Calculated properties

NaP2 in C2/m | r²SCAN | Na-projected mean phonon frequency 135 cm⁻¹ | P-projected mean phonon frequency 277 cm⁻¹
Sr2MgGa7 in P-4m2, (112) surface, ending in 2 Ga over Sr2MgGa3 | r²SCAN | isotropic part of the surface stress tensor (positive for tension) 1.4 N/m
Pd4Be3Si in R3 | r²SCAN | atomic volume 12.1 Å^3/atom
CuAu-I ordered InGaAs₂ in #115, Sn_In-Be_Ga associate, ordered alloy phase | r²SCAN (remark: Be_Ga–Sn_In(0) can rearrange into a lower defect) | pairing energy (Be_Ga⁻¹ + Sn_In⁺¹ ⇌ (Be_Ga-Sn_In)⁰, positive means attraction) 0.26 eV
SrCaSi in #62, point defect Eu_Ca | r²SCAN with HSE06 band edges | ZPL energy for electron capture by the +1 charge state 0.66 eV | reorganization energy for electron capture by the q = +1 defect 0.08 eV | peak photon energy emitted if electron capture by the +1 charge state is radiative 0.57 eV | free-to-bound emission linewidth at room temperature (electron capture in charge state +1) 0.15 eV
TiS in P-6m2 | r²SCAN | mass density 4.47 g/cm^3 | energy above the convex hull of competing phases -124 meV per atom | atomization energy per atom 5.47 eV/atom | electronic DOS g(EF) 0.15 per eV per atom; vs experiment: TiS (hexagonal, P63/mmc): density 4.46 g/cm³ (theoretical density)
TiFeIrAl in #216, point defect V_Ir, under the most favorable growth conditions for the defect | r²SCAN with HSE06 band edges | formation energy E_f of the defect with charge 0 for a Fermi level at the top of the valence band 3.06 eV | formation energy E_f of the defect with charge -1 for a Fermi level at the top of the valence band 3.06 eV | formation energy E_f of the defect with charge -2 for a Fermi level at the top of the valence band 3.08 eV | formation energy E_f of the defect with charge -3 for a Fermi level at the top of the valence band 3.11 eV
LiO2 in Pa-3, (001) surface, 12.0 Å film | HISS (remark: doubtful: it includes the strain energy of another functional's geometry) | surface energy γ -2.14 J/m^2
SrP2S6 in C2/c | r²SCAN+rVV10 | dNN(P–S) 1.95 Å | dNN(Sr–S) 3.00 Å
Nb₂MoAu in #123 | PBEsol | direction-averaged ρλ 8.542 10⁻¹⁶ Ω m² | basal-plane resistivity scaling figure of merit (ρ0λ) 8.933 10⁻¹⁶ Ω m² | ν_VRH 0.372 | vL (polycrystal) 4.946 km/s | shear sound speed (polycrystalline) 2.230 km/s | elastic Debye temperature θD 292.1 K
shandite Rh₃Sn₂S₂ | r²SCAN | principal EFG component Vzz at the Rh site 1.76 ×10²¹ V/m² | quadrupole asymmetry parameter for rhodium 0.39 | principal EFG component Vzz at the S site -1.96 ×10²¹ V/m² | quadrupole asymmetry parameter for sulfur 0.00 | S quadrupolar coupling magnitude 3.30 MHz | highest S NQR frequency 1.65 MHz
Cu₄ZrSe₄ in #121 | r²SCAN | dNN(Cu–Se) 2.44 Å | dNN(Zr–Se) 2.54 Å